| crystal | symmetry | functional | remark | result |
|---|---|---|---|---|
| Ni2SiO4 | Fd-3m | Boltzmann equation in r²SCAN+U | without scattering by spins | lattice thermal conductivity anisotropy κ_max/κ_min at 300 K (r2SCAN+U, BTE) 1.00; lattice thermal conductivity along the least conductive direction at 300 K (BTE, r2SCAN+U) 28.49 W/m-K; average lattice thermal conductivity at 300 K from the Boltzmann transport equation with r2SCAN+U 28.49 W/m-K |
| Ba2FeUO6 | Fm-3m | Boltzmann equation in r²SCAN+U | without scattering by spins | lattice thermal conductivity anisotropy κ_max/κ_min at 300 K (r2SCAN+U, BTE) 1.00; lattice thermal conductivity along the least conductive direction at 300 K (BTE, r2SCAN+U) 5.16 W/m-K; mean phonon thermal conductivity κ_ph at 300 K calculated using r2SCAN with a Hubbard U correction 5.16 W/m-K |
| monoclinic CrHfSbO6 | P21/c | Boltzmann equation in r²SCAN+U | without scattering by spins | lattice thermal conductivity anisotropy κ_max/κ_min at 300 K (r2SCAN+U, BTE) 1.15; smallest eigenvalue of the κ_lat tensor (r2SCAN+U, T = 300 K) 9.20 W/m-K; average lattice thermal conductivity at 300 K from the Boltzmann transport equation with r2SCAN+U 9.86 W/m-K |